1. amorphous SiO2, Ca on Si's site, mean over sites: HSE06 hybrid DFT (remark: this method missed its lab check; a learned potential made the glass; HSE06 spreads holes too much in silica; only 2 of 6 sites gave a value) vertical level above valence band (charge 0 to -1) 7.66 eV, vertical level below conduction band (charge 0 to -1) -0.19 eV
2. CaZrTi2O7 [C2]: r2SCAN + spin-orbit coupling valence spin splitting 0.00 meV, conduction spin splitting 23 meV
3. rhombohedral C1 F3 Sc3 [R-3, No. 148], freestanding sheet, N = 2 layers: r2SCAN+D3(BJ) cleavage energy 0.51 J/m2
4. Mg1 O1, lithium atom occupying a magnesium lattice site paired with an oxygen-site vacancy (Li_Mg–V_O): HSE06 hybrid DFT binding energy (positive if they attract) (Li_Mg(-1) + v_O(+2) → Li_Mg–v_O(+1)) 1.39 eV, binding energy (positive if they attract) (Li_Mg(-1) + v_O(+1) → Li_Mg–v_O(0)) 0.72 eV, binding energy (positive if they attract) (Li_Mg(-1) + v_O(0) → Li_Mg–v_O(-1)) 0.04 eV
5. Sc4SbS2 [Cmcm]: mBEEF (remark: doubtful: it includes the strain energy of another functional's geometry) formation energy -1.48 eV/atom
6. Mn3Si [Pmmn], (001) surface, ending in 2 Mn over Si: r2SCAN meta-GGA outer atoms move out from slab middle (Mn) 0.12 Å
7. trigonal Ag1 B1 Ti1 [P-3m1, No. 164]: r2SCAN meta-GGA shear modulus 83 GPa, Young's modulus 207 GPa
8. tetragonal Ba2 Ge1 Ir2 Si1 [P4mm, No. 99]: r2SCAN+rVV10 (remark: metallic, and in good metals electrons carry most of the heat) bulk over shear modulus 1.51, longitudinal sound speed 3.01 km/s, transverse sound speed 1.78 km/s, mean sound speed 1.98 km/s, Debye temperature 194 K, minimum lattice thermal conductivity 0.40 W/(m K)
9. tetragonal Au1 Pt3 Sn4 Y2 [P-4m2, No. 115]: r2SCAN meta-GGA interband ε2 (3 eV) 12, interband ε2 (5 eV) 6.7
10. cubic Ga3 La1 Ru1 [Pm-3m, No. 221]: r2SCAN meta-GGA absorption of a small sphere in water (400 to 700 nm) 11 μm²/μm³, absorption of a small sphere in water (700 to 1350 nm) 5.9 μm²/μm³
11. Rh3Zn3Sb [R-3m]: r2SCAN meta-GGA elastic constant (C11) 270 GPa, elastic constant (C12) 134 GPa, elastic constant (C13) 95.8 GPa, elastic constant (C33) 246 GPa, elastic constant (C44) 44.4 GPa, elastic constant (C14) 30.1 GPa
12. tetragonal Hf3 Nb1 Rh2 [P4/mmm, No. 123]: r2SCAN meta-GGA reflectance (450 nm) 44 %, reflectance (550 nm) 53 %, reflectance (633 nm) 62 %, reflectance (650 nm) 64 %
13. AgVCl5 [C2/c]: r2SCAN+U+rVV10 energy above hull 97 meV/atom, density 2.75 g/cm³
14. monoclinic Ca1 Na2 Se4 U1 [P2/m, No. 10]: r2SCAN+rVV10 cohesive energy 4.38 eV/atom, density 5.14 g/cm³
15. trigonal Bi1 Pb2 Rb2 Sb1 [P3m1, No. 156]: HSE06 hybrid DFT calculated least direct gap 0.68 eV, calculated band gap with spin-orbit coupling 0.00 eV
16. orthorhombic Ga3 Rh1 [Cmcm, No. 63]: r2SCAN meta-GGA states at the Fermi level per eV per atom of its element (Rh 4d) 0.35, states at the Fermi level per eV per atom of its element (Ga 4s) 0.062, states at the Fermi level per eV per atom of its element (Ga 4p) 0.21